Computed values

Compound  Space group  Functional  Remark  Result
Mn8N  #225  PBEsol  doubtful  unit cell volume 363.1 Å³; number of formula units Z 4
Nb5Pt3  #69  r2SCAN  -  unit cell volume 1081 Å³; number of atoms in the cell 64